DFT results

According to HISS, monoclinic Pb2Mn2S3Te (Pm, No. 6) (remark: not the ground state) has a volume of the conventional unit cell of 231.2 Å³, a number of atoms in the cell of 8 and a volume per atom of 28.89 Å³.
At the mBEEF level, tetragonal RbKCdO2 (I4mm, No. 107) shows a volume of the conventional unit cell (Z = 2) of 239.6 Å³ and a volume per atom of 23.96 Å³.
At the r2SCAN+rVV10 level, monoclinic K2PdBr4Cl2 (C2/m, No. 12) shows a volume of the conventional unit cell of 499.1 Å³, a number of atoms in the cell of 18 and a volume per atom of 27.73 Å³.
According to PET-OMat-S (machine-learned potential), orthorhombic Fe3CoPdNi (Amm2, No. 38) has a volume of the conventional unit cell of 145.8 Å³ and a number of atoms in the cell of 12.